We ran DFT (r2SCAN) on monoclinic Y$_4$Al$_2$O$_9$ [P2$_1$/c] and found that its C$_V$ at 50 K is 36 J/(mol K), its C$_V$ at 100 K is 111 J/(mol K), its C$_V$ at 200 K is 222 J/(mol K), its C$_V$ at 298 K is 280 J/(mol K), its C$_V$ at 600 K is 344 J/(mol K) and its C$_V$ at 1000 K is 363 J/(mol K). We ran DFT (r2SCAN) on orthorhombic MgMnSnS$_4$ [Imma] and found that its E$_{hull}$ is 37 meV atom⁻¹, its cohesive energy E$_c$ is 3.83 eV per atom, its total density of states (TDOS) at E$_F$ is 0.10 per eV per atom, its unenhanced Sommerfeld coefficient γ is 1.68 mJ/(mol K²), its density is 3.60 g/cm3 and its formation energy with SOC is -0.971 eV per atom. We ran r²SCAN+rVV10 on NbBi2 [C2/m] and found that its E$_{hull}$ is 44 meV atom⁻¹, its cohesive energy E$_c$ is 3.95 eV per atom, its total density of states (TDOS) at E$_F$ is 0.18 per eV per atom, its unenhanced Sommerfeld coefficient γ is 1.29 mJ/(mol K²), its density is 11.29 g/cm3 and its formation energy with SOC is 0.043 eV per atom. We ran DFT (r2SCAN) on MgSiP2 [Pna21] and found that its C$_V$ at 50 K is 12.8 J/(mol K), its C$_V$ at 100 K is 35.6 J/(mol K), its C$_V$ at 200 K is 68.4 J/(mol K), its C$_V$ at 298 K is 82.8 J/(mol K), its C$_V$ at 600 K is 94.8 J/(mol K) and its C$_V$ at 1000 K is 98.0 J/(mol K). We ran r²SCAN+rVV10 on monoclinic Ba$_2$GeTe$_2$Se$_2$ [P2$_1$/m] and found that its C$_V$ at 50 K is 93.8 J/(mol K), its C$_V$ at 100 K is 138.6 J/(mol K), its C$_V$ at 200 K is 163.1 J/(mol K), its C$_V$ at 298 K is 168.7 J/(mol K), its C$_V$ at 600 K is 172.9 J/(mol K) and its C$_V$ at 1000 K is 174.3 J/(mol K). When CuAg14Au [Amm2] is calculated with DFT (r2SCAN), the E$_{hull}$ is 28 meV atom⁻¹, the cohesive energy E$_c$ is 2.96 eV per atom, the total density of states (TDOS) at E$_F$ is 0.23 per eV per atom, the unenhanced Sommerfeld coefficient γ is 8.6 mJ/(mol K²), the density is 10.83 g/cm3 and the formation energy with SOC is 0.011 eV per atom. When hexagonal Fe$_6$GeGa [P$\bar{6}$m2] is calculated with PBEsol+DMFT, the electronic heat capacity coefficient is 204.64 mJ/(mol K²). We ran DFT (r2SCAN) on tetragonal Ti$_2$Mn$_2$CoIrGe$_2$ [P$\bar{4}$m2] and found that its E$_{hull}$ is 171 meV atom⁻¹, its cohesive energy E$_c$ is 4.83 eV per atom, its total density of states (TDOS) at E$_F$ is 0.02 per eV per atom, its unenhanced Sommerfeld coefficient γ is 0.40 mJ/(mol K²), its density is 9.86 g/cm3 and its formation energy with SOC is -0.399 eV per atom. We ran DFT (r2SCAN) on orthorhombic PtRhTe$_2$ [Amm2] and found that its E$_{hull}$ is 151 meV atom⁻¹, its cohesive energy E$_c$ is 4.16 eV per atom, its total density of states (TDOS) at E$_F$ is 0.49 per eV per atom, its unenhanced Sommerfeld coefficient γ is 4.64 mJ/(mol K²), its density is 10.03 g/cm3 and its formation energy with SOC is -0.213 eV per atom. When monoclinic Pb$_2$MnSbO$_8$ [C2/m] is calculated with DFT (r2SCAN), the E$_{hull}$ is 112 meV atom⁻¹, the cohesive energy E$_c$ is 4.19 eV per atom, the total density of states (TDOS) at E$_F$ is 0.07 per eV per atom, the unenhanced Sommerfeld coefficient γ is 2.0 mJ/(mol K²), the density is 7.96 g/cm3 and the formation energy with SOC is -1.299 eV per atom. We ran DFT (r2SCAN) on tetragonal LaAuO [P4/nmm] and found that its C$_V$ at 50 K is 31.5 J/(mol K), its C$_V$ at 100 K is 46.8 J/(mol K), its C$_V$ at 200 K is 61.8 J/(mol K), its C$_V$ at 298 K is 67.8 J/(mol K), its C$_V$ at 600 K is 72.9 J/(mol K) and its C$_V$ at 1000 K is 74.1 J/(mol K). We ran r²SCAN+U on monoclinic Cs$_5$Ce$_2$Cl$_{12}$ [C2/m] and found that its E$_{hull}$ is 71 meV atom⁻¹, its total density of states (TDOS) at E$_F$ is 0.59 per eV per atom, its unenhanced Sommerfeld coefficient γ is 26.4 mJ/(mol K²) and its density is 3.30 g/cm3. When rhombohedral Ba$_8$RhPt$_3$ [R$\bar{3}$m] is calculated with r²SCAN+rVV10, the E$_{hull}$ is 2 meV atom⁻¹, the cohesive energy E$_c$ is 4.05 eV per atom, the total density of states (TDOS) at E$_F$ is 0.46 per eV per atom, the unenhanced Sommerfeld coefficient γ is 13.0 mJ/(mol K²), the density is 5.68 g/cm3 and the formation energy with SOC is -0.507 eV per atom. When trigonal IrPt$_2$ [P$\bar{3}$m1] is calculated with DFT (r2SCAN), the frequency of the lowest Γ-point optical mode (negative values denote imaginary frequencies) is 80.82 1/cm, the direction-averaged CLTE at 300 K is 8.317 10⁻⁶/K, the CTE perpendicular to c at 300 K is 8.206 10⁻⁶/K, the CTE ∥ c at 300 K is 8.538 10⁻⁶/K, the thermodynamic Grüneisen parameter γ$_{th}$ at 300 K is 2.729 and the heat capacity C$_p$ at 300 K is 76.92 J/(mol K). We ran r²SCAN+rVV10 on Ce2AuS4 [C2/m] and found that its E$_{hull}$ is 59 meV atom⁻¹, its cohesive energy E$_c$ is 5.27 eV per atom, its total density of states (TDOS) at E$_F$ is 1.07 per eV per atom, its unenhanced Sommerfeld coefficient γ is 17.64 mJ/(mol K²), its density is 5.68 g/cm3 and its formation energy with SOC is -1.723 eV per atom. When monoclinic Ta$_4$MoS$_{10}$ [Cm] is calculated with r²SCAN+rVV10, the E$_{hull}$ is 0.0 meV atom⁻¹, the cohesive energy E$_c$ is 5.84 eV per atom, the total density of states (TDOS) at E$_F$ is 0.23 per eV per atom, the unenhanced Sommerfeld coefficient γ is 8.1 mJ/(mol K²), the density is 6.56 g/cm3 and the formation energy with SOC is -1.163 eV per atom. We ran PBEsol+DMFT on tetragonal ordered Mo$_{0.25}$W$_{0.75}$ [P4/mmm] and found that its electronic heat capacity coefficient is 1.251 mJ/(mol K²). We ran DFT (r2SCAN) on hexagonal Na$_6$MnS$_4$ [P6$_3$mc] and found that its phonon entropy at 50 K is 33 J/(mol K), its phonon entropy at 100 K is 117 J/(mol K), its phonon entropy at 200 K is 261 J/(mol K), its phonon entropy at 298 K is 360 J/(mol K), its phonon entropy at 600 K is 546 J/(mol K) and its phonon entropy at 1000 K is 684 J/(mol K). We ran DFT (PBEsol) on TlInS2 [R3m] and found that its frequency of the lowest Γ-point optical mode (negative values denote imaginary frequencies) is 50.59 1/cm, its direction-averaged CLTE at 300 K is 18.06 10⁻⁶/K, its CTE perpendicular to c at 300 K is 10.86 10⁻⁶/K, its CTE ∥ c at 300 K is 32.47 10⁻⁶/K, its thermodynamic Grüneisen parameter γ$_{th}$ at 300 K is 1.724 and its heat capacity C$_p$ at 300 K is 97.52 J/(mol K). When tetragonal LaPdSn$_5$ [P4/mmm] is calculated with DFT (r2SCAN), the E$_{hull}$ is 115 meV atom⁻¹, the cohesive energy E$_c$ is 3.86 eV per atom, the total density of states (TDOS) at E$_F$ is 0.53 per eV per atom, the unenhanced Sommerfeld coefficient γ is 8.68 mJ/(mol K²), the density is 7.74 g/cm3 and the formation energy with SOC is -0.384 eV per atom. When tetragonal CaCo$_2$SiAs [I4mm] is calculated with DFT (r2SCAN), the E$_{hull}$ is 122 meV atom⁻¹, the cohesive energy E$_c$ is 4.40 eV per atom, the total density of states (TDOS) at E$_F$ is 0.48 per eV per atom, the unenhanced Sommerfeld coefficient γ is 5.70 mJ/(mol K²) and the density is 5.64 g/cm3. We ran r²SCAN+rVV10 on Janus SnSeS [P3m1] and found that its phonon entropy at 50 K is 12.3 J/(mol K), its phonon entropy at 100 K is 35.1 J/(mol K), its phonon entropy at 200 K is 74.1 J/(mol K), its phonon entropy at 298 K is 101.1 J/(mol K), its phonon entropy at 600 K is 151.5 J/(mol K) and its phonon entropy at 1000 K is 189.3 J/(mol K). We ran r²SCAN+U+rVV10 on rhombohedral Co$_3$TeO$_8$ [R$\bar{3}$m] and found that its phonon entropy at 50 K is 8 J/(mol K), its phonon entropy at 100 K is 30 J/(mol K), its phonon entropy at 200 K is 95 J/(mol K), its phonon entropy at 298 K is 164 J/(mol K), its phonon entropy at 600 K is 334 J/(mol K) and its phonon entropy at 1000 K is 476 J/(mol K). We ran DFT (r2SCAN) on orthorhombic Y$_6$ScIn$_5$ [Immm] and found that its E$_{hull}$ is 67 meV atom⁻¹, its cohesive energy E$_c$ is 3.92 eV per atom, its total density of states (TDOS) at E$_F$ is 0.61 per eV per atom, its unenhanced Sommerfeld coefficient γ is 17.3 mJ/(mol K²) and its density is 5.92 g/cm3. We ran DFT (PBEsol) on orthorhombic PdAu [Pmma] and found that its frequency of the lowest Γ-point optical mode (negative values denote imaginary frequencies) is 53.81 1/cm, its direction-averaged CLTE at 300 K is 11.57 10⁻⁶/K, its thermodynamic Grüneisen parameter γ$_{th}$ at 300 K is 2.521, its heat capacity C$_p$ at 300 K is 50.60 J/(mol K) and its 298.15 K entropy is 81.64 J/(mol K). We ran DFT (r2SCAN) on NpAm6O12 [R-3] and found that its C$_V$ at 50 K is 95 J/(mol K), its C$_V$ at 100 K is 203 J/(mol K), its C$_V$ at 200 K is 346 J/(mol K), its C$_V$ at 298 K is 407 J/(mol K), its C$_V$ at 600 K is 454 J/(mol K) and its C$_V$ at 1000 K is 467 J/(mol K). We ran r²SCAN, quasi-harmonic to first order, at constant pressure, with the electrons' part, if any on tetragonal Mg$_2$TiO$_4$ and found that its r2SCAN isobaric heat capacity at 300 K is 128.8 J/(mol K). In experiments on Mg2TiO4 (Fd-3m), the heat capacity is 129 J/(mol K) (298 K). We ran DFT (r2SCAN) on tetragonal ordered Mg$_{0.5}$Zn$_{0.5}$S [P$\bar{4}$m2] and found that its C$_V$ at 50 K is 10.0 J/(mol K), its C$_V$ at 100 K is 23.4 J/(mol K), its C$_V$ at 200 K is 38.8 J/(mol K), its C$_V$ at 298 K is 44.2 J/(mol K), its C$_V$ at 600 K is 48.4 J/(mol K) and its C$_V$ at 1000 K is 49.4 J/(mol K). We ran PBEsol+DMFT on the orthorhombic TiNb$_2$Ge$_6$ (001) surface [C222] (6.8 Å film) and found that its electronic heat capacity coefficient is 22.284 mJ/(mol K²). When cubic ScMgRhGa [F$\bar{4}$3m] is calculated with DFT (r2SCAN), the E$_{hull}$ is 114 meV atom⁻¹, the cohesive energy E$_c$ is 4.12 eV per atom, the total density of states (TDOS) at E$_F$ is 0.48 per eV per atom, the unenhanced Sommerfeld coefficient γ is 4.48 mJ/(mol K²) and the density is 6.00 g/cm3. When tetragonal MgZr$_4$ [I4/m] is calculated with DFT (r2SCAN), the E$_{hull}$ is 66 meV atom⁻¹, the cohesive energy E$_c$ is 4.84 eV per atom, the total density of states (TDOS) at E$_F$ is 0.98 per eV per atom, the unenhanced Sommerfeld coefficient γ is 11.55 mJ/(mol K²) and the density is 5.64 g/cm3. When CuPd4In [Cmmm] is calculated with PBEsol+DMFT, the electronic heat capacity coefficient is 4.122 mJ/(mol K²).